Br₄S₄TiZr (C2, monoclinic) by rVV10 -> lowest optical phonon at the zone centre (negative if imaginary) 65.24 cm⁻¹
BiInPt₂Ti₂ (I4̄2d, tetragonal) by r2SCAN meta-GGA -> volume 20.5 Å³/atom
wolframite InNbO₄ by HSE06 hybrid DFT -> calculated band gap 4.81 eV
Au₂PtSb₂Sn₂ (C2/m, monoclinic) by r2SCAN meta-GGA -> colour CIELAB (L*) 85, colour CIELAB (a*) 0.00, colour CIELAB (b*) -1, colour CIELAB (C*) 1